{"formula": "BaAg2SnTe4", "sg": "I222", "xc": "optB88-vdW", "unit cell volume (16 atoms) [Å³]": 566.9}
{"formula": "MgGe2Se5", "sg": "C2", "xc": "r²SCAN+rVV10", "unit-cell volume (160 atoms) [Å³]": 3954}
{"formula": "Sc2IrCu", "sg": "Immm", "xc": "DFT-PBEsol", "unit cell volume [Å³]": 130.8, "number of formula units Z": 2}
{"formula": "CaZr2Pt2", "sg": "I4/mmm", "xc": "HISS", "unit cell volume [Å³]": 229.2, "number of formula units Z": 2}
{"formula": "Zn3P2O8", "sg": "P-1", "xc": "DFT-r2SCAN", "unit cell volume [Å³]": 145.4, "number of formula units Z": 1}
{"formula": "CsZr4Si4Te4", "sg": "Cmmm", "xc": "DFT-r2SCAN", "unit-cell volume (26 atoms) [Å³]": 711.4}
{"formula": "Ti2NbSnN", "sg": "Cmcm", "xc": "DFT-r2SCAN", "unit cell volume [Å³]": 304.8, "number of formula units Z": 4}
{"formula": "ZnAs2", "sg": "P4_32_12", "xc": "PET-OMAD-S (machine-learned potential)", "conventional cell volume (Z = 8) [Å³]": 556.0, "volume per atom [Å³]": 23.17}
{"formula": "A15 Zr3Au", "xc": "r²SCAN+SOC", "unit cell volume [Å³]": 166.5, "number of formula units Z": 2}
{"formula": "OsSb2", "sg": "Pnnm", "xc": "DFT-PBEsol", "cell volume [Å³]": 127.7, "number of formula units Z": 2, "volume per atom [Å³]": 21.28}
{"formula": "Mg2TiO4", "sg": "I4/mmm", "xc": "DFT-PBEsol", "unit cell volume (Z = 2) [Å³]": 154.4}
{"formula": "Ag4CdAl3", "sg": "P3m1", "xc": "DFT-PBEsol", "unit-cell volume [Å³]": 134.1, "number of atoms in the cell": 8}
{"formula": "Hg2Zn4SeTe5", "sg": "P3m1", "xc": "WC", "unit-cell volume (12 atoms) [Å³]": 348.3}
{"formula": "LaCo2Ge2", "sg": "I4/mmm", "xc": "rev-vdW-DF2", "unit cell volume (10 atoms) [Å³]": 172.7}
{"formula": "Cu2CrS4", "sg": "P-42m", "xc": "r²SCAN+rVV10", "unit cell volume (Z = 1) [Å³]": 139.0}
{"formula": "NbZr2CN2", "sg": "I4mm", "xc": "DFT-PBE", "volume of the unit cell [Å³]": 143.5, "number of formula units Z": 2}
{"formula": "CaZnAgIn", "sg": "F-43m", "xc": "DFT-PBEsol", "unit cell volume (16 atoms) [Å³]": 324.0}
{"formula": "NiGaSnSiO6", "sg": "R3", "xc": "PET-OMat-S (machine-learned potential)", "cell volume (hexagonal axes, Z = 3) [Å³]": 308.6}
{"formula": "Ca6GaBiO2", "sg": "Fm-3m", "xc": "DFT-r2SCAN", "cell volume V [Å³]": 884.8, "number of formula units Z": 4}
{"formula": "Sc2NS", "sg": "R-3m", "xc": "DFT-r2SCAN", "unit cell volume (hexagonal axes) [Å³]": 171.8, "number of atoms in the cell": 12, "volume per atom [Å³]": 14.32}
{"formula": "Nb6Pt3CuNi2", "sg": "C2/m", "xc": "PET-OMAD-S (machine-learned potential)", "unit cell volume (24 atoms) [Å³]": 359.9}
{"formula": "GeSi4C4Sn", "sg": "Imm2", "xc": "MACE-MPA-0 (machine-learned potential)", "cell volume [Å³]": 261.5, "number of formula units Z": 2}
{"formula": "cubic LaNiO3", "xc": "DFT-HSE06", "unit cell volume (5 atoms) [Å³]": 54.50, "volume per atom [Å³]": 10.90}
{"formula": "Co4AlIn2Ge", "sg": "Pmmm", "xc": "DFT-r2SCAN", "unit cell volume [Å³]": 107.3, "number of formula units Z": 1}